[r2SCAN meta-GGA] PbMgSSe (R3m), R3m order with 25% unlike pairs: V/N = 23 Å^3/atom
[r2SCAN meta-GGA] TmNiGe (Pnma): mean Bader effective charge QB of Tm = 1.59 e, mean Bader effective charge QB of Ni = -0.68 e, mean Bader effective charge QB of Ge = -0.91 e
[r2SCAN meta-GGA] VMnRu₂ (P4/mmm): enthalpy of formation = -0.3 eV atom⁻¹
[r2SCAN+U] Ce₃O₄Br (Cmcm): effective density of states in the valence band at 300 K = 8.9e+20 per cm³, splitting between the top valence band and the next same-spin band = 0.00 eV
[r2SCAN+rVV10] WC-type MoP(101̄0)/tetragonal MoO₂(001) junction, coincidence cell 4: work of separation = 1.88 J/m2, minimum interfacial distance = 1.62 Å, Φ(MoP) − Φ(MoO₂) = 1.01 eV
[HSE06+D3] MgSn₄ZnO₆ (Cm), nanosheet, layer count 1: cleaving energy = 0.3 J/m2
[r2SCAN+rVV10 shifted to the HSE06 gap] Ba2Sn3S8 (C2/m): computed offset of the absorption onset above the band gap = 0.50 eV, energy at which direct absorption first reaches 10 per micrometre = 3.11 eV, α_dir(589 nm) = 0.00 per μm, photovoltaic efficiency limit of a 0.5 μm film from direct optical transitions = 10.6 %
[r2SCAN meta-GGA] LiMoS₂ (P1̄), (1̄11) slab (remark: perhaps lowered by a distortion): surface energy σ = 0.6 J/m2
[r2SCAN meta-GGA] Co3Sn4 (R-3m): Co–Co nearest-neighbor distance = 2.36 Å, minimum Co–Sn interatomic distance = 2.63 Å
[r2SCAN meta-GGA] Sr₂IrGa₃ (P6₃/mmc): Im ε_inter at ħω = 3 eV = 11, Im ε_inter at ħω = 5 eV = 6.6
[DD-RSH-CAM] erbium pyrogermanate (Er₂Ge₂O₇) (P4₁2₁2), Geᵢ (remark: further charges may be stable; 4f levels left out): charge-state transition level (4+/2+) referenced to the VBM = 3.79 eV, charge-state transition level (4+/2+) under the CBM = 3.77 eV, charge-state transition level (2+/0) referenced to the VBM = 5.44 eV, charge-state transition level (2+/0) under the CBM = 2.11 eV
[r2SCAN meta-GGA] Sr₂PtO₃ (Immm): elastic stiffness C44 = 65.7 GPa, elastic stiffness C55 = 44.5 GPa, elastic stiffness C66 = 37.6 GPa
[r2SCAN meta-GGA] WMo₃ (Cmcm): reflectivity at 450 nm = 60 %, reflectivity at 550 nm = 58 %, reflectivity at 633 nm = 58 %, reflectivity at 650 nm = 58 %
[DFT-LDA] Bi₂Sb₂SeTe₅ (C2/m), Mn_Bi, site fraction 1/6 (remark: doubtful: the moment doesn't fit the electron count, so bands are partly filled on this k-mesh): cell spin magnetic moment = 4.114 Bohr magnetons, highest spin magnetic moment among all atomic sites = 4.344 Bohr magnetons
[r2SCAN+rVV10] RbKNbBr₆ (P3̄1c): Nb local moment = 0.70 Bohr magnetons
[DFT-LDA] C2HCl5 (Pnma), at 2 GPa: computed min. direct gap = 4.462 eV
[r2SCAN+rVV10] Ti6ON2 (Pnnm), (012) surface: surface energy σ = 2.8 J/m2
[r2SCAN meta-GGA] HfTiAl6 (P4/mmm): enthalpy of formation = -0.4 eV atom⁻¹
[r2SCAN meta-GGA] FeB-type hafnium monosilicide, (001) slab, top layer HfSi, then HfSi: surface energy σ = 2.0 J/m2
[r2SCAN meta-GGA] CaRhGe₂ (Cmcm): plasma frequency ωp = 4.94 eV, r.m.s. Fermi speed = 6.66 ×10⁵ m/s, product of electrical resistivity ρ and carrier mean free path λ = 13.8 ×10⁻¹⁶ Ω m², lowest plasma frequency ωp = 3.64 eV, ħω_p (max) = 5.97 eV, ρλ along the most favorable axis = 9.29 ×10⁻¹⁶ Ω m²
[r2SCAN+U] HgZnNi2F8 (Cmmm): energy above the convex hull = 44 meV per atom, theoretical density = 5.91 g/cc, E_form (SOC) = -2.163 eV atom⁻¹
[HSE06 hybrid DFT] zinc-blende InP (F-43m), O on P's site next to Zn on In's site (remark: shallow levels aren't counted): only stable charge state = 0 e
[r2SCAN+rVV10] Ca₅Sb₂Te₂ (Cmce), T = 300 K: lattice contribution to the thermal conductivity = 1.1 W m⁻¹ K⁻¹, kL (no isotope scattering) = 1.1 W m⁻¹ K⁻¹, κL at 100 nm grain size = 0.86 W m⁻¹ K⁻¹, lattice thermal diffusivity (D_lat) = 0.84 mm²/s, constant-volume heat capacity = 1.29 MJ/(m³ K), anharmonic phonon linewidth as a percentage of phonon frequency (weighted by heat capacity) = 2.9
[r2SCAN+U+rVV10] W₂Tc₂O₁₃ (C2): enthalpy of formation = -1.7 eV atom⁻¹